With DFT (r2SCAN), we obtain for SiS2 (No. 33) (at 600 K) a cubic forces at classical thermal displacements percent of harmonic of 22, a four phonon percent of heat carrying phonons scattering of 22 and a tunnelling percent of conductivity of 7.
With DFT (r2SCAN), we obtain for BaZn(CN2)2 (No. 61) (at 300 K) a cubic forces at classical thermal displacements percent of harmonic of 16.
With DFT (r2SCAN), we obtain for ordered BeTe0.75Se0.25 (No. 115) (at 600 K) a cubic forces at classical thermal displacements percent of harmonic of 23, a four phonon percent of heat carrying phonons scattering of 16 and a tunnelling percent of conductivity of 1.
Calculations on BaCu(TeO3)2 (C2/c) (at 600 K) with DFT (r2SCAN) yield a cubic forces at classical thermal displacements percent of harmonic of 26, a four phonon percent of heat carrying phonons scattering of 24 and a tunnelling percent of conductivity of 33.